DFT results

Compound; Symmetry; Method; Remark; Result
tetragonal Cs2KF4; I4/mmm; DFT-r2SCAN; -; "distance to the convex hull 112 meV per atom; cohesive energy (E_coh) 3.24 eV atom⁻¹; electronic DOS g(E_F) 1.17 per eV per atom; bare linear specific-heat coefficient γ_b 19.39 mJ/(mol K²); D_calc 3.65 g/cc"
Ni9CuSb2; P4/mmm; DFT-r2SCAN; -; "distance to the convex hull 36 meV per atom; cohesive energy (E_coh) 4.29 eV atom⁻¹; electronic DOS g(E_F) 0.39 per eV per atom; bare linear specific-heat coefficient γ_b 10.9 mJ/(mol K²); D_calc 9.67 g/cc; spin-orbit-corrected formation energy per atom -0.047 eV atom⁻¹"
a-B2O3–SiO2–MgO (46 mol% B2O3, 29.2 mol% SiO2, 24.8 mol% MgO); -; r2SCAN+rVV10; a learned potential made the glass; "vibrational entropy at 300 K 1.62 k_B per atom; phonon zero-point energy 117 meV per atom"
tetragonal ThPS; P4/nmm; DFT-r2SCAN; -; "distance to the convex hull 30 meV per atom; cohesive energy (E_coh) 5.86 eV atom⁻¹; electronic DOS g(E_F) 0.31 per eV per atom; bare linear specific-heat coefficient γ_b 2.22 mJ/(mol K²); D_calc 7.55 g/cc; spin-orbit-corrected formation energy per atom -1.756 eV atom⁻¹"
hexagonal La3MgAlSe7; P6_3; r2SCAN+rVV10; -; "phonon entropy S_ph(50 K) 58 J/(mol K); phonon entropy S_ph(100 K) 169 J/(mol K); phonon entropy S_ph(200 K) 335 J/(mol K); phonon entropy S_ph(298 K) 445 J/(mol K); phonon entropy S_ph(600 K) 649 J/(mol K); phonon entropy S_ph(1000 K) 800 J/(mol K)"
orthorhombic LaHfCu10; Pmmm; DFT-r2SCAN; -; "distance to the convex hull 54 meV per atom; cohesive energy (E_coh) 4.19 eV atom⁻¹; electronic DOS g(E_F) 0.60 per eV per atom; bare linear specific-heat coefficient γ_b 17.0 mJ/(mol K²); D_calc 9.11 g/cc; spin-orbit-corrected formation energy per atom -0.083 eV atom⁻¹"
orthorhombic Li5Hg3; Cmmm; DFT-r2SCAN; -; "distance to the convex hull 6 meV per atom; cohesive energy (E_coh) 1.49 eV atom⁻¹; electronic DOS g(E_F) 0.34 per eV per atom; bare linear specific-heat coefficient γ_b 6.48 mJ/(mol K²); D_calc 7.57 g/cc; spin-orbit-corrected formation energy per atom -0.373 eV atom⁻¹"
hexagonal CaY5Al3; P6_3/mcm; DFT-r2SCAN; -; "distance to the convex hull 21 meV per atom; cohesive energy (E_coh) 4.03 eV atom⁻¹; electronic DOS g(E_F) 0.69 per eV per atom; bare linear specific-heat coefficient γ_b 14.67 mJ/(mol K²); D_calc 3.88 g/cc"
orthorhombic Sc3IrZn2; Cmmm; DFT-r2SCAN; -; "distance to the convex hull 4 meV per atom; cohesive energy (E_coh) 4.36 eV atom⁻¹; electronic DOS g(E_F) 0.59 per eV per atom; bare linear specific-heat coefficient γ_b 8.34 mJ/(mol K²); D_calc 7.14 g/cc; spin-orbit-corrected formation energy per atom -0.661 eV atom⁻¹"
tetragonal RhPt; P4/mmm; DFT-r2SCAN; -; "distance to the convex hull 10 meV per atom; cohesive energy (E_coh) 5.58 eV atom⁻¹; electronic DOS g(E_F) 1.69 per eV per atom; bare linear specific-heat coefficient γ_b 7.96 mJ/(mol K²); D_calc 17.07 g/cc; spin-orbit-corrected formation energy per atom -0.033 eV atom⁻¹"
hexagonal Ba3NdRu2O9; P6_3/m; DFT-r2SCAN; -; "constant-volume heat capacity at 50 K 81 J/(mol K); constant-volume heat capacity at 100 K 165 J/(mol K); constant-volume heat capacity at 200 K 262 J/(mol K); constant-volume heat capacity at 298 K 309 J/(mol K); constant-volume heat capacity at 600 K 354 J/(mol K); constant-volume heat capacity at 1000 K 366 J/(mol K)"
monoclinic Mg2GaSbN4; Pc; r2SCAN, harmonic, at constant volume; -; constant-volume heat capacity at 298 K (r2SCAN, harmonic approximation) 142.4 J/(mol K)